Calculated properties

- tetragonal SrCuO₂: DFT-r2SCAN average on-site force constant of Sr 128 N/m, average on-site force constant of Cu 198 N/m, average on-site force constant of O 125 N/m
- ordered Zr₀.₅Ti₀.₅Rh₃ (P6₃/mmc, #194): DFT-r2SCAN B0 238 GPa
- CdSiF₆ (R3̄, #148): DFT-PBEsol volume 12.7 Å³/atom
- Na2PdO2 (Immm), F on O's site: r²SCAN with HSE06 band edges ZPL (e⁻ capture at q = +1) 1.67 eV, E_rel (e⁻ capture at q = +1) 0.59 eV, average phonon energy for electron capture in charge state +1 48 meV, lower bound on the electron–phonon coupling strength (Huang–Rhys S) for electron capture at defect charge +1 12.3, classical energy barrier to non-radiative electron capture by the defect in charge state +1 0.50 eV, peak emission energy Eem for electron capture at charge +1 (if radiative) 1.08 eV